{"compound": "PmBiPa2O8", "space_group": "Pmmm", "method": "hybrid DFT (HSE06)", "remark": "4f levels left out", "theoretical E_gap [eV]": 3.14}
{"compound": "AlGa4NP4", "space_group": "R3m", "method": "hybrid DFT (HSE06)", "theoretical E_gap [eV]": 0.92}
{"compound": "RbNaTa2O6", "space_group": "P4/mmm", "method": "r²SCAN shifted to the HSE06 gap", "zero-frequency electronic refractive index": 2.11, "electronic contribution to the dielectric constant": 4.44, "optical constant n at 589 nm": 2.18, "birefringence Δn at long wavelengths": 0.003, "birefringence at a wavelength of 589 nm": 0.004, "constringence": 22}
{"compound": "CrVW2O8", "space_group": "Cmmm", "method": "r²SCAN+U", "highest magnetic moment on any atom [μB]": 2.47, "saturation magnetization [T]": 0.629, "ferromagnetic stabilization energy relative to the lowest competing magnetic order [meV per magnetic atom]": 6}
{"compound": "chalcopyrite silver thioaluminate", "method": "an optimally tuned hybrid (PBE-based, with a spin-orbit correction)", "theoretical band gap indirectness (E_dir − E_g) from the optimally tuned hybrid [eV]": 0.00}
{"compound": "Re2C", "space_group": "Pbcn", "method": "DFT (r2SCAN)", "modulus of rigidity [GPa]": 132, "E-modulus [GPa]": 353}
{"compound": "YSc2Ni2", "space_group": "P4/mbm", "method": "DFT (r2SCAN)", "formation energy per atom [eV atom⁻¹]": -0.26}
{"compound": "C15H16N2", "space_group": "P-1", "method": "r²SCAN+rVV10", "elastic stiffness C44 [GPa]": 6.9, "elastic stiffness C55 [GPa]": 8.0, "elastic stiffness C66 [GPa]": 4.9, "elastic stiffness C14 [GPa]": 0.6, "elastic stiffness C15 [GPa]": -6.0, "elastic stiffness C16 [GPa]": -0.4}